Calculated properties

optB86b-vdW gives CO2 (I-42d) a D_calc of 3.19 g/cm³ and a ΔE vs. competing phases of 370 meV per atom. Experiment gives CO2 (solid, Pa-3) a density of 1.522 g/cm³ (213 K).
r²SCAN predicts that URuAl (#189) has a D_calc of 11 g/cm³.